CsBiMgSe3 (Cmcm) by r²SCAN+rVV10 (remark: without LO-TO splitting) -> highest zone-center phonon frequency 327 cm⁻¹
B₆Cr₂La (Immm) by PBEsol, quasi-harmonic to first order -> mean linear thermal expansion at 300 K by PBEsol 5.8 10⁻⁶/K, mean linear thermal expansion from 300 to 1000 K by PBEsol 7.8 10⁻⁶/K, mean Grüneisen parameter at 300 K by PBEsol 1.37
Ni₂RaSi₂(001) surface (Cmcm), no spin by r²SCAN+rVV10 -> surface energy 0.9 J/m²
CoNa₂O₄Ti (Pc) by r2SCAN meta-GGA -> formation energy -2.2 eV per atom
(Li, O) pair in the AlN host by VASP (PBE+U) -> level above the valence edge 1.341 eV, barrier to hole capture 0.220 eV, DLTS peak temperature 578 K, radiative electron capture coefficient 0.198 10⁻¹³ cm³/s
NaTaSi2O7·3H2O (P1), no spin by r2SCAN meta-GGA -> volume 10 Å³ per atom
Be₂CaGe₂ (P4/nmm), neutral vacancy on the Be sublattice (V_Be) (4-fold site), 30-atom cell, from the pure elements by DFT-LDA (remark: doubtful: it includes the strain energy of another functional's geometry) -> formation energy 1.1 eV
ordered Cd₀.₇₅Zn₀.₂₅GeO₃ (I4₁/a) by r2SCAN meta-GGA -> mean electron effective mass 0.27 electron masses